When PbCPH6Cl3 (space group Pm) is calculated with r²SCAN+rVV10, the C–H nearest-neighbor distance is 1.09 Å, the P–H nearest-neighbor distance is 1.39 Å, the H–Cl nearest-neighbor distance is 2.42 Å and the Pb–Cl nearest-neighbor distance is 2.76 Å.

We ran r2SCAN on ZnSc8C4 (space group C2/m) and found that its Sc–C nearest-neighbor distance is 2.25 Å and its Sc–Zn nearest-neighbor distance is 3.23 Å.

We ran r2SCAN on MgTi2Ni3 (space group P4/mmm) and found that its Ti–Ni nearest-neighbor distance is 2.47 Å and its Mg–Ni nearest-neighbor distance is 2.80 Å.

When CdHg7H12 (space group P-1) is calculated with r2SCAN, the smallest hydrogen–hydrogen separation d_min is 0.75 Å, the Hg–H nearest-neighbor distance is 2.87 Å and the Hg–Cd nearest-neighbor distance is 3.06 Å.

We ran r2SCAN on SrAcCuO4 (space group Cmcm) and found that its Cu–O nearest-neighbor distance is 1.94 Å, its Ac–O nearest-neighbor distance is 2.52 Å and its Sr–O nearest-neighbor distance is 2.52 Å.

When InPtZr2 (space group P4/mmm) is calculated with r2SCAN, the Zr–Pt nearest-neighbor distance is 2.89 Å and the smallest indium–indium separation d_min is 3.10 Å.

When SrCuAs (space group P-6m2) is calculated with r2SCAN, the Cu–As nearest-neighbor distance is 2.43 Å and the Sr–Cu nearest-neighbor distance is 3.27 Å.

When Cm3PS2 (space group Immm) is calculated with r2SCAN, the dNN(Cm–P) is 2.81 Å and the dNN(Cm–S) is 2.84 Å.